First-principles data

In4Ge4Te3S [Pm]; r2SCAN+D3(BJ); mean In-site bond distance (CN = 4) 2.713 Å